Calculated properties

Formula  Space group  Method  Result
orthorhombic Ba3Pt4Sb4  Immm  r2SCAN+rVV10  conventional cell volume (Z = 2) 556.8 Å³; volume per atom 25.31 Å³
cubic Pd2MnGa  Fm-3m  WC  cell volume (16 atoms) 228.7 Å³
beta-Mo2N  -  CHGNet 0.3.0 (machine-learned potential)  volume of the unit cell 146.4 Å³; number of atoms in the cell 12; volume per atom 12.20 Å³
LiAlH4  P-43m  DFT-PBE  unit-cell volume (6 atoms) 67.09 Å³; volume per atom 11.18 Å³
rhombohedral InAlS3  R-3  DFT-r2SCAN  cell volume V (hexagonal axes, 30 atoms) 589.2 Å³
PbReO4Cl  Pmn21  r2SCAN+rVV10  volume of the unit cell 232.7 Å³; number of atoms in the cell 14
tetragonal TiTaC2  I41/amd  DFT-r2SCAN  cell volume V 170.2 Å³; number of atoms in the cell 16; volume per atom 10.64 Å³
monoclinic CaMnTc2O6  Pc  r2SCAN+U  cell volume V 227.4 Å³; number of atoms in the cell 20; volume per atom 11.37 Å³
monoclinic Fr2UO2S2  C2/m  r2SCAN+rVV10  unit cell volume 394.0 Å³; number of formula units Z 2
trigonal SrAl2Si2  P-3m1  DFT-PBEsol  volume of the unit cell (Z = 1) 110.8 Å³
tetragonal PaGe2Si  P4/mmm  DFT-r2SCAN  unit-cell volume 74.48 Å³; number of formula units Z 1; volume per atom 18.62 Å³
rock-salt VN  Fm-3m  DFT-PBEsol  unit-cell volume (Z = 4) 67.72 Å³
hexagonal PuBr2  P63mc  r2SCAN+rVV10  volume of the unit cell 183.1 Å³; number of formula units Z 2
2H-Ag  -  PBE+rVV10L  volume of the conventional unit cell 34.82 Å³; number of atoms in the cell 2
monoclinic Nb2PdS4  C2/m  SOGGA  unit cell volume 232.6 Å³; number of formula units Z 2
2H-GaAs  -  PET-OMat-S (machine-learned potential)  conventional cell volume 95.25 Å³; number of atoms in the cell 4